Q: What does r²SCAN give for 6H-zinc selenide?
A: The electron mass (in the ab plane) is 0.14 m_e and the electron mass (along c) is 0.13 m_e.
Experiment gives ZnSe (F-43m) an electron mass of 0.134 m_e. Experiment gives ZnSe (cubic, F-43m) an electron mass of 0.17 m_e.